| formula | space group | system | method | remark | result |
|---|---|---|---|---|---|
| orthorhombic FeNi5Pt2 | Pbam | - | r2SCAN meta-GGA | - | energy above the ground-state hull 2 meV/atom; cohesive energy (E_coh) 5.08 eV atom⁻¹; D(EF) 0.71 per eV per atom; band-structure Sommerfeld coefficient γ_band 13.36 mJ/(mol K²); mass density 12.73 g/cm³; ΔEf with SOC -0.160 eV atom⁻¹ |
| BaNbS3 | Pm-3m | - | PBEsol+DMFT | - | electronic specific heat coefficient Cel/T 3.955 mJ/(mol K²) |
| tetragonal Ti4RhIr | P4/mmm | - | r2SCAN meta-GGA | - | energy above the ground-state hull 0.0 meV/atom; cohesive energy (E_coh) 5.94 eV atom⁻¹; D(EF) 0.38 per eV per atom; band-structure Sommerfeld coefficient γ_band 5.34 mJ/(mol K²); mass density 8.85 g/cm³; ΔEf with SOC -0.721 eV atom⁻¹ |
| tetragonal MoFeIr6 | P4/mmm | - | r2SCAN meta-GGA | - | energy above the ground-state hull 0.0 meV/atom; cohesive energy (E_coh) 6.87 eV atom⁻¹; D(EF) 0.58 per eV per atom; band-structure Sommerfeld coefficient γ_band 11.04 mJ/(mol K²); mass density 19.15 g/cm³; ΔEf with SOC -0.237 eV atom⁻¹ |
| hexagonal Ni8CuAu3 | P-6m2 | - | PBEsol+DMFT | - | electronic specific heat coefficient Cel/T 162.7 mJ/(mol K²) |
| orthorhombic NbPdPt | Cmcm | - | r2SCAN meta-GGA | - | energy above the ground-state hull 0.0 meV/atom; cohesive energy (E_coh) 6.06 eV atom⁻¹; D(EF) 0.47 per eV per atom; band-structure Sommerfeld coefficient γ_band 3.33 mJ/(mol K²); mass density 13.95 g/cm³; ΔEf with SOC -0.644 eV atom⁻¹ |
| monoclinic Ba2AgSn | P2_1/m | - | r2SCAN meta-GGA | - | energy above the ground-state hull 79 meV/atom; cohesive energy (E_coh) 3.08 eV atom⁻¹; D(EF) 0.66 per eV per atom; band-structure Sommerfeld coefficient γ_band 6.20 mJ/(mol K²); mass density 5.37 g/cm³; ΔEf with SOC -0.533 eV atom⁻¹ |
| NiPdZn5 | P4/mmm | - | r2SCAN meta-GGA | - | energy above the ground-state hull 96 meV/atom; cohesive energy (E_coh) 2.52 eV atom⁻¹; D(EF) 0.33 per eV per atom; band-structure Sommerfeld coefficient γ_band 5.53 mJ/(mol K²); mass density 8.21 g/cm³ |
| orthorhombic Y3Rh2Ge2 | Pbcm | - | r2SCAN meta-GGA | - | energy above the ground-state hull 7 meV/atom; cohesive energy (E_coh) 5.43 eV atom⁻¹; D(EF) 0.58 per eV per atom; band-structure Sommerfeld coefficient γ_band 9.59 mJ/(mol K²); mass density 7.13 g/cm³ |
| Ni3In7-based alloy with site fractions of 2/6 Cu on the Ni sublattice and 6/14 Pb on the In sublattice | - | - | r2SCAN meta-GGA | it fails the test of stability | relative formation volume -6.54 %; enthalpy of formation 0.0250 eV/atom; energy relative to competing phases 0.15 eV/atom |
| cubic NiCuTe | F-43m | at 10 GPa | PBEsol+DMFT | - | electronic specific heat coefficient Cel/T 3.693 mJ/(mol K²) |
| BiFeSbO6 | P-3 | - | r²SCAN+U | - | constant-volume heat capacity at 50 K 27.0 J/(mol K); constant-volume heat capacity at 100 K 69.3 J/(mol K); constant-volume heat capacity at 200 K 136.8 J/(mol K); constant-volume heat capacity at 298 K 172.8 J/(mol K); constant-volume heat capacity at 600 K 208.8 J/(mol K); constant-volume heat capacity at 1000 K 218.7 J/(mol K) |
| amorphous Ge17Se48Te35 | - | - | r²SCAN+rVV10 | a learned potential made the glass | vibrational entropy (300 K) 5.38 k_B per atom; zero-point energy 23.6 meV/atom |
| tetragonal LaRhIrGa2 | I-4m2 | - | r2SCAN meta-GGA | - | energy above the ground-state hull 0.0 meV/atom; cohesive energy (E_coh) 5.30 eV atom⁻¹; D(EF) 0.42 per eV per atom; band-structure Sommerfeld coefficient γ_band 5.00 mJ/(mol K²); mass density 10.12 g/cm³; ΔEf with SOC -0.858 eV atom⁻¹ |
| cubic Mg6In2N | Fm-3m | - | r2SCAN meta-GGA | - | constant-volume heat capacity at 50 K 52.2 J/(mol K); constant-volume heat capacity at 100 K 122.4 J/(mol K); constant-volume heat capacity at 200 K 183.6 J/(mol K); constant-volume heat capacity at 298 K 203.4 J/(mol K); constant-volume heat capacity at 600 K 218.7 J/(mol K); constant-volume heat capacity at 1000 K 222.3 J/(mol K) |
| Sr2SnSb2 | P4/mbm | - | r²SCAN+rVV10 | - | energy above the ground-state hull 110 meV/atom; cohesive energy (E_coh) 3.42 eV atom⁻¹; D(EF) 0.51 per eV per atom; band-structure Sommerfeld coefficient γ_band 6.00 mJ/(mol K²); mass density 5.53 g/cm³; ΔEf with SOC -0.836 eV atom⁻¹ |
| orthorhombic Cu3Si (tricopper silicide) | Cmcm | - | r2SCAN meta-GGA | - | energy above the ground-state hull 15 meV/atom; cohesive energy (E_coh) 4.15 eV atom⁻¹; D(EF) 0.25 per eV per atom; band-structure Sommerfeld coefficient γ_band 2.36 mJ/(mol K²); mass density 7.80 g/cm³ |
| tetragonal Sc3RhO | I4/mcm | - | r2SCAN meta-GGA | - | energy above the ground-state hull 26 meV/atom; cohesive energy (E_coh) 5.78 eV atom⁻¹; D(EF) 0.74 per eV per atom; band-structure Sommerfeld coefficient γ_band 8.65 mJ/(mol K²); mass density 5.24 g/cm³ |
| tetragonal Sc5Si2Sb | I4/mcm | - | r2SCAN meta-GGA | - | energy above the ground-state hull 23 meV/atom; cohesive energy (E_coh) 4.84 eV atom⁻¹; D(EF) 0.72 per eV per atom; band-structure Sommerfeld coefficient γ_band 13.60 mJ/(mol K²); mass density 4.03 g/cm³; ΔEf with SOC -0.840 eV atom⁻¹ |
| rhombohedral Ba2SrAs | R3m | - | r²SCAN+rVV10 | - | energy above the ground-state hull 82 meV/atom; cohesive energy (E_coh) 3.15 eV atom⁻¹; D(EF) 0.37 per eV per atom; band-structure Sommerfeld coefficient γ_band 3.44 mJ/(mol K²); mass density 3.41 g/cm³ |
| monoclinic Ca2ZnGa3 | Cm | - | r2SCAN meta-GGA | - | energy above the ground-state hull 0.0 meV/atom; cohesive energy (E_coh) 2.91 eV atom⁻¹; D(EF) 0.31 per eV per atom; band-structure Sommerfeld coefficient γ_band 4.38 mJ/(mol K²); mass density 4.73 g/cm³ |
| orthorhombic LaMg5Ag2 | Immm | - | r2SCAN meta-GGA | - | energy above the ground-state hull 18 meV/atom; cohesive energy (E_coh) 2.45 eV atom⁻¹; D(EF) 0.56 per eV per atom; band-structure Sommerfeld coefficient γ_band 10.56 mJ/(mol K²); mass density 4.19 g/cm³ |
| orthorhombic Y2NiRuAl4 | Amm2 | - | r2SCAN meta-GGA | - | energy above the ground-state hull 38 meV/atom; cohesive energy (E_coh) 4.85 eV atom⁻¹; D(EF) 0.51 per eV per atom; band-structure Sommerfeld coefficient γ_band 9.60 mJ/(mol K²); mass density 5.05 g/cm³ |
| distorted infinite-layer CaFeO2 | - | - | r²SCAN+U | - | constant-volume heat capacity at 50 K 10.4 J/(mol K); constant-volume heat capacity at 100 K 35.6 J/(mol K); constant-volume heat capacity at 200 K 68.8 J/(mol K); constant-volume heat capacity at 298 K 82.8 J/(mol K); constant-volume heat capacity at 600 K 94.8 J/(mol K); constant-volume heat capacity at 1000 K 98.0 J/(mol K) |